Calculated properties

ScRuIn3 [No. 221] / r²SCAN / bulk modulus 106 GPa